DFT results

Task: estimate the r2SCAN result for C2 Pd1 Sc4 [#63].
Answer: magnetization M 0.21 Bohr magnetons per atom

Task: estimate the LDA result for Al1 Fe2 [#164].
Answer: magnetization M 1.27 Bohr magnetons per atom

Q: What does r2SCAN give for ZnTiNb2O8 [P2]?
A: The magnetization M is 0.00 Bohr magnetons per atom.

Q: What does r2SCAN give for Zr2W3Al [P63/mmc]?
A: The magnetization M is 0.00 Bohr magnetons per atom.

Task: estimate the r2SCAN+rVV10 result for Cu1 Mo1 O6 Te1 [#18].
Answer: magnetization M 0.11 Bohr magnetons per atom

Q: What does r2SCAN give for Al2 Co1 Ni3 [#8]?
A: The magnetization M is 0.33 Bohr magnetons per atom.

Q: What does HSE06 give for Cr2 Hf1 N5 Ti2 [#160] (-3.6% biaxial strain parallel to (10-10), zero out-of-plane strain)?
A: The magnetization M is 0.45 Bohr magnetons per atom.

Task: estimate the r2SCAN result for Ta2FeAl3 [Pbcm].
Answer: magnetization M 0.00 Bohr magnetons per atom

Task: estimate the r2SCAN+rVV10 result for Tb2SbN [P4/nmm] (remark: 4f moments left out).
Answer: magnetization M 0.00 Bohr magnetons per atom

Q: What does r2SCAN give for Co1 Ni1 Pt2 [#47] (3/3 superlattice)?
A: The magnetization M is 0.91 Bohr magnetons per atom.

Q: What does r2SCAN+U give for α-Mn2O3 [#61]?
A: The magnetization M is 1.60 Bohr magnetons per atom.

Task: estimate the revTPSS result for Fe1 Ga1 Rh1 V1 [#216].
Answer: magnetization M 0.00 Bohr magnetons per atom

Task: estimate the LDA result for Nb1 Ti2 [#227].
Answer: magnetization M 0.00 Bohr magnetons per atom

Task: estimate the r2SCAN result for Ge2 Hf1 O6 [#15].
Answer: magnetization M 0.00 Bohr magnetons per atom

Q: What does r2SCAN give for La2Mg4FeRh [Amm2]?
A: The magnetization M is 0.00 Bohr magnetons per atom.

Task: estimate the r2SCAN result for K3 O8 Os1 Tl3 [#12].
Answer: magnetization M 0.00 Bohr magnetons per atom